Compound  Symmetry  System  Functional  Lattice thermal conductivity along the c axis at room temperature (BTE, HSE06) [W m⁻¹ K⁻¹]
Lu2ZrO5  #12  temperature: 300  HSE06  3.09
pyrochlore Lu2Sn2O7  -  temperature: 300  HSE06  2.32